Computed values

crystal & space group & system & theory & remark & result & measured \\
\hline
cubic RuSeS & P2_13, no. 198 & at 300 K & DFT-r2SCAN & - & frequency below which phonons contribute 50% of κ_L in 100 nm grains 106 cm^-1; frequency below which phonons contribute 90% of κ_L in 100 nm grains 173 cm^-1 & - \\
rhombohedral YOF & R-3m & - & r2SCAN+U, at the ground state's structure & - & estimated depth of the Ce³⁺ 5d level below the conduction band edge 0.68 eV & - \\
rhombohedral Mg15Sc2Ba2 & R-3m, no. 166 & - & DFT-r2SCAN & - & calculated E_g 0.00 eV & - \\
Bi3Cu2Sb3O14 & R-3m & - & DFT-r2SCAN & - & ΔH_f -1.32 eV per atom & - \\
1T-TaS2/ML ZrS2 & - & - & r2SCAN+rVV10 with HSE06 band edges & this method failed a lab check: a barrier's change between two contacts, against spectra & n-type Schottky barrier height 0.316 eV; p-type Schottky barrier height 1.67 eV & - \\
trigonal RuZrCoO6 & P-31c, no. 163 & - & r2SCAN+U & - & volume per atom 10.4 A^3/atom & - \\
orthorhombic Sn2BF7 & Pnma, no. 62 & - & r2SCAN+rVV10 and r2SCAN & - & electron Fröhlich coupling constant 5.61; averaged LO-phonon energy E_LO 32 meV & - \\
orthorhombic Ga2Pt5 & Pnma, no. 62 & - & DFT-r2SCAN & - & average QTAIM charge of Pt -0.39 e; average QTAIM charge of Ga 0.98 e & - \\
Sc5Ru4Pb & P4/mmm & - & DFT-r2SCAN & - & unscreened free-electron (Drude) plasma energy 5.00 eV; minimum unscreened ħω_p over polarizations 2.59 eV; lowest plasmon energy 11.58 eV; solar absorptance α_s (opaque) 41 %; visible transmittance T_vis at a film thickness of 10 nm 28 %; hyperbolic bandwidth 0.00 eV & - \\
post-perovskite calcium metastannate & - & -2% uniaxial strain along [100] & DFT-HSE06 & - & calculated E_g 4.53 eV & unstrained CaSnO3 (orthorhombic perovskite): band gap = 4.4 eV \\
Bi2Al4O9 & Pbam & - & DFT-r2SCAN & - & √⟨u²⟩ per Cartesian component for Bi at 298 K 0.069 Å; √⟨u²⟩ per Cartesian component for Al at 298 K 0.062 Å; √⟨u²⟩ per Cartesian component for O at 298 K 0.078 Å & - \\
MgFeRhO4 & P4122 & at 300 K & r2SCAN+U & - & lattice thermal conductivity along the a axis 33 W/(m·K); κ_L along b 33 W/(m·K); lattice thermal conductivity along the c axis 35 W/(m·K) & - \\
orthorhombic SrBa2As4 & Fdd2, no. 43 & Te on the As site, site 16b at 0.09 0.33 1.0, in the growth that favours it most & r2SCAN+rVV10 with HSE06 band edges & - & formation energy (charge +1, Fermi level at VBM) 0.37 eV; formation energy (charge 0, Fermi level at VBM) 0.93 eV; formation energy (charge -1, Fermi level at VBM) 1.77 eV & - \\
monoclinic In2YLa3Se3S3 & Cm, no. 8 & - & DFT-HSE06 & - & density of states within about 0.4 eV of the Fermi energy 0.340 states/eV per atom & - \\
cubic ordered KTa0.75Nb0.25O3 & Im-3m, no. 229 & -1% biaxial strain in the (111) plane & DFT-HSE06 & - & calculated E_g 3.32 eV & - \\
hexagonal ZnMg2BN3 & P6_3/mmc, no. 194 & - & DFT-r2SCAN & - & elastic tensor component C11 193 GPa; elastic tensor component C12 95.5 GPa; elastic tensor component C13 59.2 GPa; elastic tensor component C33 261 GPa; elastic tensor component C44 27.4 GPa & - \\